Computed values

r²SCAN shifted to the HSE06 gap gives CaPb$_2$UO$_6$ (space group #14) an onset of direct absorption at 1 per μm of 3.45 eV, a theoretical onset above band gap of 0.15 eV, an onset of direct absorption at 10 per μm of 4.41 eV, a direct absorption at 589 nm of 0.00 per μm and an efficiency of an ideal solar cell 0.5 μm thick by direct absorption of 1.5 %.
r²SCAN shifted to the HSE06 gap predicts that CsBrO4 (space group I41/amd) has an onset of direct absorption at 1 per μm of 6.30 eV, a theoretical onset above band gap of 0.70 eV, an onset of direct absorption at 10 per μm of 6.99 eV, a direct absorption at 589 nm of 0.00 per μm and an efficiency of an ideal solar cell 0.5 μm thick by direct absorption of 0.0 %.
r²SCAN shifted to the HSE06 gap gives Cs2H2SiP4O14 (space group P-1) an onset of direct absorption at 1 per μm of 8.27 eV, a theoretical onset above band gap of 1.14 eV, an onset of direct absorption at 10 per μm of 9.32 eV, a direct absorption at 589 nm of 0.00 per μm and an efficiency of an ideal solar cell 0.5 μm thick by direct absorption of 0.0 %.
r²SCAN+rVV10 shifted to the HSE06 gap predicts that Pa(HPO$_3$)$_2$ (space group #164) has an onset of direct absorption at 1 per μm of 5.16 eV, a theoretical onset above band gap of 1.62 eV, an onset of direct absorption at 10 per μm of 7.78 eV, a direct absorption at 589 nm of 0.00 per μm and an efficiency of an ideal solar cell 0.5 μm thick by direct absorption of 0.3 %.
r²SCAN shifted to the HSE06 gap predicts that Mg$_2$NbN$_3$ (space group #36) has an onset of direct absorption at 1 per μm of 4.20 eV, a theoretical onset above band gap of 0.40 eV, an onset of direct absorption at 10 per μm of 4.61 eV, a direct absorption at 589 nm of 0.00 per μm and an efficiency of an ideal solar cell 0.5 μm thick by direct absorption of 0.0 %.
r²SCAN shifted to the HSE06 gap gives SrAl$_2$O(BO$_3$)$_2$ (space group #167) an onset of direct absorption at 1 per μm of 6.78 eV, a theoretical onset above band gap of 0.35 eV, an onset of direct absorption at 10 per μm of 8.32 eV, a direct absorption at 589 nm of 0.00 per μm and an efficiency of an ideal solar cell 0.5 μm thick by direct absorption of 0.0 %.
r²SCAN shifted to the HSE06 gap predicts that Rh2O3(II)-type Al$_2$O$_3$ has an onset of direct absorption at 1 per μm of 7.55 eV, a theoretical onset above band gap of 0.05 eV, an onset of direct absorption at 10 per μm of 8.17 eV, a direct absorption at 589 nm of 0.00 per μm and an efficiency of an ideal solar cell 0.5 μm thick by direct absorption of 0.0 %.
r²SCAN+U shifted to the HSE06 gap predicts that Tl3Ni2CoF9 (space group P-3m1) has an onset of direct absorption at 1 per μm of 4.74 eV, a theoretical onset above band gap of 0.21 eV, an onset of direct absorption at 10 per μm of 4.95 eV, a direct absorption at 589 nm of 0.00 per μm and an efficiency of an ideal solar cell 0.5 μm thick by direct absorption of 0.0 %.
r²SCAN shifted to the HSE06 gap predicts that CsLiSeO$_4$ (space group #159) has an onset of direct absorption at 1 per μm of 7.03 eV, a theoretical onset above band gap of 0.88 eV, an onset of direct absorption at 10 per μm of 7.32 eV, a direct absorption at 589 nm of 0.00 per μm and an efficiency of an ideal solar cell 0.5 μm thick by direct absorption of 0.0 %.
r²SCAN+rVV10 shifted to the HSE06 gap gives HgBr$_2$ (space group #164) an onset of direct absorption at 1 per μm of 3.11 eV, a theoretical onset above band gap of 0.47 eV, an onset of direct absorption at 10 per μm of 3.57 eV, a direct absorption at 589 nm of 0.00 per μm and an efficiency of an ideal solar cell 0.5 μm thick by direct absorption of 3.7 %.
r²SCAN+rVV10 shifted to the HSE06 gap predicts that ilmenite-type TlSbO$_3$ has an onset of direct absorption at 1 per μm of 3.53 eV, a theoretical onset above band gap of 0.27 eV, an onset of direct absorption at 10 per μm of 3.79 eV, a direct absorption at 589 nm of 0.00 per μm and an efficiency of an ideal solar cell 0.5 μm thick by direct absorption of 1.0 %.
r²SCAN shifted to the HSE06 gap predicts that Sr$_2$TiO(AsO$_4$)$_2$ (space group #9) has an onset of direct absorption at 1 per μm of 4.82 eV, a theoretical onset above band gap of 0.02 eV, an onset of direct absorption at 10 per μm of 5.20 eV, a direct absorption at 589 nm of 0.00 per μm and an efficiency of an ideal solar cell 0.5 μm thick by direct absorption of 0.0 %.
r²SCAN shifted to the HSE06 gap predicts that Sr5Al3F19 (space group I4/m) has an onset of direct absorption at 1 per μm of 9.38 eV, a theoretical onset above band gap of 0.08 eV, an onset of direct absorption at 10 per μm of 10.69 eV, a direct absorption at 589 nm of 0.00 per μm and an efficiency of an ideal solar cell 0.5 μm thick by direct absorption of 0.0 %.
r²SCAN shifted to the HSE06 gap gives BaPd(SO4)2 (space group C2/m) an onset of direct absorption at 1 per μm of 4.08 eV, a theoretical onset above band gap of 0.76 eV, an onset of direct absorption at 10 per μm of 4.90 eV, a direct absorption at 589 nm of 0.00 per μm and an efficiency of an ideal solar cell 0.5 μm thick by direct absorption of 0.3 %.
r²SCAN shifted to the HSE06 gap gives CuAlSiSe4 (space group I-4) an onset of direct absorption at 1 per μm of 3.20 eV, a theoretical onset above band gap of 0.07 eV, an onset of direct absorption at 10 per μm of 3.52 eV, a direct absorption at 589 nm of 0.00 per μm and an efficiency of an ideal solar cell 0.5 μm thick by direct absorption of 2.7 %.
r²SCAN shifted to the HSE06 gap predicts that BaHf(PO4)2 (space group P-3) has an onset of direct absorption at 1 per μm of 6.99 eV, a theoretical onset above band gap of 0.06 eV, an onset of direct absorption at 10 per μm of 7.16 eV, a direct absorption at 589 nm of 0.00 per μm and an efficiency of an ideal solar cell 0.5 μm thick by direct absorption of 0.0 %.
r²SCAN+rVV10 shifted to the HSE06 gap predicts that C$_{13}$H$_{16}$N$_2$O$_5$ (space group #2) has an onset of direct absorption at 1 per μm of 3.46 eV, a theoretical onset above band gap of 0.00 eV, an onset of direct absorption at 10 per μm of 4.35 eV, a direct absorption at 589 nm of 0.00 per μm and an efficiency of an ideal solar cell 0.5 μm thick by direct absorption of 1.1 %.
r²SCAN shifted to the HSE06 gap+SOC predicts that Tl$_2$BeBr$_4$ (space group #11) has an onset of direct absorption at 1 per μm of 3.85 eV, a theoretical onset above band gap of 0.08 eV, an onset of direct absorption at 10 per μm of 4.26 eV, a direct absorption at 589 nm of 0.00 per μm and an efficiency of an ideal solar cell 0.5 μm thick by direct absorption of 0.1 %.
r²SCAN shifted to the HSE06 gap predicts that K3CaHP2O8 (space group C2/m) has an onset of direct absorption at 1 per μm of 8.31 eV, a theoretical onset above band gap of 1.41 eV, an onset of direct absorption at 10 per μm of 8.64 eV, a direct absorption at 589 nm of 0.00 per μm and an efficiency of an ideal solar cell 0.5 μm thick by direct absorption of 0.0 %.
r²SCAN+rVV10 shifted to the HSE06 gap gives Cs$_5$AtCl$_4$ (space group #87) an onset of direct absorption at 1 per μm of 5.03 eV, a theoretical onset above band gap of 0.34 eV, an onset of direct absorption at 10 per μm of 5.71 eV, a direct absorption at 589 nm of 0.00 per μm and an efficiency of an ideal solar cell 0.5 μm thick by direct absorption of 0.0 %.
r²SCAN shifted to the HSE06 gap predicts that Cs$_4$Rb$_2$Zn$_2$O$_5$ (space group #8) has an onset of direct absorption at 1 per μm of 3.23 eV, a theoretical onset above band gap of 0.17 eV, an onset of direct absorption at 10 per μm of 3.85 eV, a direct absorption at 589 nm of 0.00 per μm and an efficiency of an ideal solar cell 0.5 μm thick by direct absorption of 2.5 %.
r²SCAN+rVV10 shifted to the HSE06 gap predicts that C$_{15}$H$_{17}$NO$_3$ (space group #4) has an onset of direct absorption at 1 per μm of 5.31 eV, a theoretical onset above band gap of 0.01 eV, an onset of direct absorption at 10 per μm of 5.49 eV, a direct absorption at 589 nm of 0.00 per μm and an efficiency of an ideal solar cell 0.5 μm thick by direct absorption of 0.0 %.
r²SCAN+rVV10 shifted to the HSE06 gap predicts that C$_{12}$H$_{16}$O$_3$S (space group #4) has an onset of direct absorption at 1 per μm of 4.91 eV, a theoretical onset above band gap of 0.00 eV, an onset of direct absorption at 10 per μm of 4.92 eV, a direct absorption at 589 nm of 0.00 per μm and an efficiency of an ideal solar cell 0.5 μm thick by direct absorption of 0.0 %.
r²SCAN+U shifted to the HSE06 gap gives DyFeO$_3$ orthoferrite (remark: 4f levels left out) an onset of direct absorption at 1 per μm of 3.73 eV, a theoretical onset above band gap of 0.09 eV, an onset of direct absorption at 10 per μm of 3.95 eV, a direct absorption at 589 nm of 0.00 per μm and an efficiency of an ideal solar cell 0.5 μm thick by direct absorption of 0.5 %.